AuCoS₂(010) (P2/c, no. 13) (6.6 Å thick film) was studied in r2SCAN meta-GGA, where its work function Φ equals 5.0 eV.
Se₂Te (C2, no. 5) was studied in rVV10 (remark: doubtful: it relaxed to a cell whose proportions differ from the given one's by over 8%), where its lowest Γ-point phonon frequency excluding acoustic modes (imaginary reported as negative) equals 98.92 cm-1.